Simulation summary

1. cubic ZrPbO3: GGA-PBE unit cell volume (Z = 1) 73.42 Å³
2. tetragonal IrRhCa [P4122]: r²SCAN conventional cell volume (12 atoms) 212.5 Å³
3. 1T-NiTe2 [P-3m1]: r2SCAN+rVV10 volume of the unit cell (Z = 1) 67.86 Å³, volume per atom 22.62 Å³
4. Fe5CoPtCu [P4/mmm]: GGA-PBEsol unit cell volume 93.88 Å³, number of atoms in the cell 8
5. trigonal Hf2ScN3 [P-3m1]: PET-OMAD-S (machine-learned potential) conventional cell volume (Z = 1) 67.69 Å³
6. CdZnSeTe [P3m1]: GGA-PBE conventional cell volume (4 atoms) 118.0 Å³, volume per atom 29.50 Å³
7. LaNiGa3 [I-4m2]: DFT-LDA volume of the conventional unit cell 176.6 Å³, number of atoms in the cell 10, volume per atom 17.66 Å³
8. orthorhombic MnS [Cmc21]: GGA-PBEsol unit-cell volume 155.5 Å³, number of atoms in the cell 8
9. ZrAl3-type TlPd3 [I4/mmm]: r²SCAN volume of the conventional unit cell 264.3 Å³, number of atoms in the cell 16
10. In3Al3NP5 [P3m1]: rMS-RPBEl volume of the conventional unit cell (12 atoms) 260.9 Å³
11. Tl2Cu2HfSe4 [C2/m]: GGA-PBEsol unit-cell volume (Z = 2) 402.9 Å³
12. triclinic Pt2SSe3 [P1]: optB88-vdW (remark: doubtful: it relaxed to a cell whose proportions differ from the given one's by over 8%) cell volume V 129.0 Å³, number of atoms in the cell 6
13. hexagonal WSeTe [P-6m2]: rev-vdW-DF2 volume of the conventional unit cell 137.5 Å³, number of formula units Z 2
14. Ca3CeTi4O12 [Pm]: r2SCAN+U cell volume 229.0 Å³, number of atoms in the cell 20
15. tetragonal NbBiO4 [I41/a]: r2SCAN+rVV10 cell volume V (Z = 4) 317.3 Å³
16. monoclinic Nb2TiSnS8 [C2]: HSE06+D3(BJ) volume of the conventional unit cell 463.3 Å³, number of formula units Z 2, volume per atom 19.30 Å³